Calculated properties

When ThPtAs [P3m1] is calculated with r2SCAN, the unit cell volume is 65.31 Å³ and the number of atoms in the cell is 3.
We ran WC on FeGa [Pm3̄m] and found that its unit cell volume is 23.72 Å³, its number of atoms in the cell is 2 and its volume per atom is 11.86 Å³.